Calculated properties

r2SCAN run on Zr3MnCo7Ir in #160 finished: density of states at the Fermi level with spin-orbit coupling = 0.81 per eV per atom, atomization energy per atom with SOC = 5.20 eV per atom
r2SCAN run on Au6Zn2Ge in #12 finished: density of states at the Fermi level with spin-orbit coupling = 0.28 per eV per atom